PET-OMAD-S (machine-learned potential) gives Mg2Y3In [P-3m1] a lowest optical phonon at the zone centre (negative if imaginary) of 69.68 cm⁻¹.

MACE-MPA-0 (machine-learned potential) predicts that SrGa2PtO6 [R-3] has a lowest optical phonon at the zone centre (negative if imaginary) of 93.39 cm⁻¹.

SevenNet-0 (machine-learned potential) gives PdPtAgGa [I4/mmm, tetragonal] a lowest optical phonon at the zone centre (negative if imaginary) of 71.97 cm⁻¹.

PET-MAD-S 1.6 (machine-learned potential) gives AuCuF6 [R-3] (+3% shear strain between [0001] and [11-20]) a lowest optical phonon at the zone centre (negative if imaginary) of 83.12 cm⁻¹.

r²SCAN+D3(BJ) gives InSbS3 [C2/m] (+0.5% biaxial strain in the (100) plane) a lowest optical phonon at the zone centre (negative if imaginary) of -31.02 cm⁻¹.

r2SCAN gives moganite (silicon(IV) oxide) [C2/c, monoclinic] (+1.5% biaxial strain in the (010) plane) a lowest optical phonon at the zone centre (negative if imaginary) of 57.27 cm⁻¹, a mean electronic relative permittivity of 2.337 and a long-wavelength refractive index (mean over directions) of 1.529. Measurements on unstrained SiO2 (amorphous) find a refractive index of 1.458 (fibre core). Measurements on unstrained SiO2 (phase not stated) find an electronic permittivity of 2.3 (square of refractive index).

PBEsol predicts that Cs2PdF6 [P-3m1, trigonal] has a lowest optical phonon at the zone centre (negative if imaginary) of 51.52 cm⁻¹, a mean electronic relative permittivity of 2.646, a long-wavelength refractive index (mean over directions) of 1.627 and a birefringence (extraordinary less ordinary index) of -0.041.

PBEsol predicts that Zr2NbCo2 [Immm, orthorhombic] (+3.6% biaxial strain in the (001) plane, other dimensions held) has a lowest optical phonon at the zone centre (negative if imaginary) of 118.9 cm⁻¹.

r2SCAN gives Ca3Sn2O7 [Cmmm, orthorhombic] a lowest optical phonon at the zone centre (negative if imaginary) of -158.2 cm⁻¹, a mean electronic relative permittivity of 3.817 and a long-wavelength refractive index (mean over directions) of 1.954.

PBEsol predicts that anti-B-sesquioxide-type trimagnesium dinitride has a lowest optical phonon at the zone centre (negative if imaginary) of 122.9 cm⁻¹.

SevenNet-0 (machine-learned potential) predicts that K2CdSn [Cmcm] has a lowest optical phonon at the zone centre (negative if imaginary) of 37.80 cm⁻¹.

PBEsol predicts that K2Na2STe [P4mm, tetragonal] has a lowest optical phonon at the zone centre (negative if imaginary) of 60.47 cm⁻¹, a mean electronic relative permittivity of 4.037 and a long-wavelength refractive index (mean over directions) of 2.009.

PET-MAD-S 1.6 (machine-learned potential) gives La2Al2Te [R-3m, rhombohedral] a lowest optical phonon at the zone centre (negative if imaginary) of 82.48 cm⁻¹.

Stillinger-Weber (force field) predicts that HgZn3Se2Te2 [P3m1, trigonal] (+1.5% uniaxial strain along [11-20]) has a lowest optical phonon at the zone centre (negative if imaginary) of 35.00 cm⁻¹.

HSE06 predicts that CuSc4AlTe8 [P-42m] has a lowest optical phonon at the zone centre (negative if imaginary) of 21.46 cm⁻¹.

optPBE-vdW gives ZrGeO4 (zirconium orthogermanate) [I4_1/amd, tetragonal] a lowest optical phonon at the zone centre (negative if imaginary) of 101.6 cm⁻¹.

EAM (force field) predicts that PdCoPt4 [Pmmm] has a lowest optical phonon at the zone centre (negative if imaginary) of 52.82 cm⁻¹.

r2SCAN predicts that ZrAg5 [Cmmm, orthorhombic] (on the lattice of ZrPd5) has a lowest optical phonon at the zone centre (negative if imaginary) of 129.6 cm⁻¹.

PBEsol gives In2Al3As3P2 [Imm2, orthorhombic] (at 6 GPa) a lowest optical phonon at the zone centre (negative if imaginary) of 43.70 cm⁻¹.

HSE06 predicts that ScAsS [P4/nmm, tetragonal] (remark: doubtful) has a lowest optical phonon at the zone centre (negative if imaginary) of -314.7 cm⁻¹.

PET-OMat-S (machine-learned potential) gives In2Ga2AlSb5 [R3m] a lowest optical phonon at the zone centre (negative if imaginary) of 26.33 cm⁻¹.

PBEsol predicts that Sc2SbS [Pmmn, orthorhombic] has a lowest optical phonon at the zone centre (negative if imaginary) of 83.61 cm⁻¹.

r2SCAN gives Cd4S2SeTe [R3m, rhombohedral] a lowest optical phonon at the zone centre (negative if imaginary) of 24.42 cm⁻¹.

PBEsol predicts that CaHfCu2 [P4/mmm, tetragonal] has a lowest optical phonon at the zone centre (negative if imaginary) of 102.5 cm⁻¹, a resistivity from phonons at 300 K (in the basal plane) of 22.30 μΩ cm, a resistivity from phonons at 300 K (along c) of 76.35 μΩ cm, an electron-phonon coupling constant λ of 0.377 and an electrons' mean free path at 300 K of 4.914 nm.